Computed values

Formula & Symmetry & System & Theory & Result \\
\hline
SnNbS$_3$Se & P3m1 & substitutional nitrogen impurity at the sulfur site (site 6 of 6), 1-in-18 replacement & r2SCAN+D3(BJ) & DOS within ~0.4 eV of E$_F$ 0.334 states/eV per atom \\
tantalum niobium boride TaNb$_3$B$_4$ & Cm & - & WC & DOS within ~0.4 eV of E$_F$ 0.243 states/eV per atom \\
intermetallic Ni$_6$Sn$_7$Bi & Pm & substitutional gallium impurity at the tin site (site 5 of 7), 1-in-14 replacement & TM & DOS within ~0.4 eV of E$_F$ 0.452 states/eV per atom \\
intermetallic Hf$_2$Ta$_2$InGa & P2/m & SL with (m, n) = (1, 1) & GGA-PBEsol & DOS within ~0.4 eV of E$_F$ 0.684 states/eV per atom \\
alpha-WP$_2$ & - & substitutional tin impurity at the tungsten site, 1-in-12 replacement & optB88-vdW & DOS within ~0.4 eV of E$_F$ 0.360 states/eV per atom \\
BaMg2Si2 & I4/mmm & Al substituting for Mg, 1 in 10 & HSE06 hybrid DFT & DOS within ~0.4 eV of E$_F$ 0.251 states/eV per atom \\
Ti3AuN & Cmcm & P substituting for N, 1 in 6 & GGA-PBEsol & DOS within ~0.4 eV of E$_F$ 0.769 states/eV per atom \\
intermetallic HfAgGa & P$\bar{6}$m2 & - & r2SCAN+SOC & DOS within ~0.4 eV of E$_F$ 0.503 states/eV per atom \\
titanium nickel tin antimonide Ti$_{10}$NiSnSb$_4$ & C2 & neutral titanium-on-antimony antisite defect, calculated in a cell of 32 atoms & optPBE-vdW & DOS within ~0.4 eV of E$_F$ 1.132 states/eV per atom \\
niobium tungsten nickel germanide NbW$_3$Ni$_4$Ge$_4$ & Pm & under biaxial strain of +1.5% in the (001) plane & vdW-DF-C09 & DOS within ~0.4 eV of E$_F$ 0.479 states/eV per atom \\
Sc$_6$O$_3$N$_2$ & C2/m & - & r2SCAN meta-GGA & DOS within ~0.4 eV of E$_F$ 0.362 states/eV per atom \\
CdZnSrGeSi & C2 & - & HSE06 hybrid DFT & DOS within ~0.4 eV of E$_F$ 0.186 states/eV per atom; highest zone-center phonon frequency of the computed cell 347.4 cm-1 \\
Y2Ir3Si5 & C2/c & Pb substituting for Si (site 1 of 3), 1 in 20 & GGA-PBEsol & DOS within ~0.4 eV of E$_F$ 0.334 states/eV per atom \\
intermetallic Co$_2$NiCu$_3$Sn$_6$ & R$\bar{3}$ & 4 GPa & r2SCAN meta-GGA & DOS within ~0.4 eV of E$_F$ 0.505 states/eV per atom \\
yttrium palladium antimonide Y$_2$Pd$_6$Sb$_3$ & P31m & substitutional tin impurity at the antimony site, 1-in-9 replacement & TM & DOS within ~0.4 eV of E$_F$ 0.445 states/eV per atom \\
intermetallic Pt$_{13}$Ag$_3$ & P$\bar{6}$m2 & - & r2SCAN meta-GGA & DOS within ~0.4 eV of E$_F$ 1.026 states/eV per atom \\